DFT results

Ba2Na2O2S4U (space group P-1, no. 2), +3% equibiaxial strain in (001) by GGA-PBEsol -> total (electronic + ionic) dielectric constant 12.8
Sc4Hf3O12 (space group P-1) by r²SCAN -> total (electronic + ionic) dielectric constant 23.6
Sr2V2O7 (strontium vanadium oxide) (space group P-1, no. 2) by r²SCAN -> total (electronic + ionic) dielectric constant 13.5
BaO7Te2Zn (space group Ama2, no. 40) by r²SCAN -> total (electronic + ionic) dielectric constant 14.5
Zn3BeS4 (zinc beryllium sulfide) (space group I-42m, no. 121) by r²SCAN -> total (electronic + ionic) dielectric constant 8.3
CaPb2UO6 (calcium lead uranium oxide) (space group P2_1/c, no. 14) by r²SCAN -> total (electronic + ionic) dielectric constant 37.7
Ba3PdSn2O9 (space group P-3m1) by r²SCAN -> total (electronic + ionic) dielectric constant 20.5
LiGaSi2Se6 (space group Cc) by HSEsol -> total (electronic + ionic) dielectric constant 8.3
perovskite DyGaO3 by r²SCAN -> total (electronic + ionic) dielectric constant 18.5
Sr4CoSbO8 (space group Cmmm) by r²SCAN+U and HSE06 (remark: has imaginary modes) -> total (electronic + ionic) dielectric constant 19.6
c-In2O3 by r²SCAN+D4 -> total (electronic + ionic) dielectric constant 10.4
F7KO4Re2 (space group P2/c, no. 13) by r²SCAN and r²SCAN+rVV10 -> total (electronic + ionic) dielectric constant 5.2